{"formula": "orthorhombic Zn(SeCN)2", "sg": "P212121", "xc": "DFT (r2SCAN)", "unit cell volume (Z = 4) [Å³]": 644.6}
{"formula": "monoclinic ordered ZrS1.25Se0.75", "sg": "Pm", "xc": "BEEF-vdW", "unit cell volume (12 atoms) [Å³]": 311.7}
{"formula": "orthorhombic ordered Hf2.5Ti0.5Te2", "sg": "Cmmm", "xc": "r²SCAN+D4", "unit cell volume (20 atoms) [Å³]": 496.6}
{"formula": "ZrTi2S2Se4", "sg": "C2/m", "xc": "r²SCAN+rVV10", "unit cell volume [Å³]": 403.4, "number of formula units Z": 2}
{"formula": "Al2AsSb", "sg": "R3m", "xc": "PET-OMAD-S (machine-learned potential)", "unit cell volume (hexagonal axes) [Å³]": 311.2, "number of formula units Z": 3, "volume per atom [Å³]": 25.93}
{"formula": "GaMoO3", "sg": "R3c", "xc": "r²SCAN+U", "unit cell volume (hexagonal axes) [Å³]": 329.4, "number of atoms in the cell": 30}
{"formula": "tetragonal Cu3CoPtNi", "sg": "P4mm", "xc": "SevenNet-l3i5 (machine-learned potential)", "unit cell volume [Å³]": 73.61, "number of atoms in the cell": 6, "volume per atom [Å³]": 12.27}
{"formula": "Ag2InGaSSe3", "sg": "P1", "xc": "r²SCAN+D3(BJ)-ATM+SOC", "unit cell volume [Å³]": 200.5, "number of atoms in the cell": 8, "volume per atom [Å³]": 25.06}